Task: estimate the revPBE result for LiScTe2 (space group R3m, No. 160).
Answer: cell volume (hexagonal axes, Z = 3) 429.5 Å³